Calculated properties

Within HSEsol+SOC, AgSn (Pmma) (on the lattice of AgAl) is found to have a calculated band gap of 0.00 eV. Within HSE06, F4 Ge3 O1 (P2$_1$3) is found to have a calculated band gap of 4.94 eV. F8 Na3 Ta1 (C2/c) (-2% biaxial strain in the (100) plane) was studied in r2SCAN, where its calculated band gap equals 5.61 eV. Within HSE06, Au1 Pa1 Te4 Tl1 (P2$_1$/m) is found to have a calculated band gap of 0.00 eV.